DD-RSH-CAM gives the H$_\text{i}$ defect in LN-type zinc metastannate an E(+1/0) - E$_{VBM}$ of 4.36 eV and an E$_{CBM}$ - E(+1/0) of 0.01 eV.
r2SCAN with HSE06 band edges predicts that S vacancy in CuGaTeS (Cc) has an E(+2/0) - E$_{VBM}$ of 0.09 eV, an E$_{CBM}$ - E(+2/0) of 1.53 eV, an E(0/-2) - E$_{VBM}$ of 1.09 eV and an E$_{CBM}$ - E(0/-2) of 0.54 eV.
hybrid DFT (HSE06) gives the Va$_\text{Al}$ defect in Ca$_{3}$AlN$_{3}$ (P2$_{1}$/c, no. 14) (remark: further charges may be stable) an E(+3/0) - E$_{VBM}$ of 1.28 eV, an E$_{CBM}$ - E(+3/0) of 2.36 eV, an E(0/-3) - E$_{VBM}$ of 1.69 eV and an E$_{CBM}$ - E(0/-3) of 1.95 eV.
DD-RSH-CAM predicts that the Mg$_\text{Ga}$ defect in gallium vanadate (C2/m, no. 12) has an E(+1/0) - E$_{VBM}$ of 1.46 eV, an E$_{CBM}$ - E(+1/0) of 3.37 eV, an E(0/-1) - E$_{VBM}$ of 1.77 eV and an E$_{CBM}$ - E(0/-1) of 3.06 eV.
hybrid DFT (HSE06) gives the Zr$_\text{La}$ defect in rhombohedral perovskite lanthanum gallate (remark: further charges may be stable) an E(+1/0) - E$_{VBM}$ of 4.77 eV and an E$_{CBM}$ - E(+1/0) of 0.70 eV.
r2SCAN with HSE06 band edges predicts that the Cu$_\text{i}$ defect in chalcopyrite copper indium sulfide has an E(+1/0) - E$_{VBM}$ of 1.18 eV and an E$_{CBM}$ - E(+1/0) of 0.01 eV.
r2SCAN with HSE06 band edges predicts that the C$_\text{N}$ defect in Ba$_{4}$TiN$_{4}$ (P-1, no. 2) (atomic position 2i: 0.08, 0.64, 0.14) has an E(+3/+2) - E$_{VBM}$ of 0.44 eV, an E$_{CBM}$ - E(+3/+2) of 1.23 eV, an E(0/-1) - E$_{VBM}$ of 0.98 eV and an E$_{CBM}$ - E(0/-1) of 0.69 eV.
r2SCAN with HSE06 band edges predicts that the Li$_\text{Zn}$ defect in Sr$_{3}$ZnPtO$_{6}$ (R-3c, no. 167) (remark: further charges may be stable) has an E(0/-1) - E$_{VBM}$ of 0.86 eV and an E$_{CBM}$ - E(0/-1) of 3.54 eV.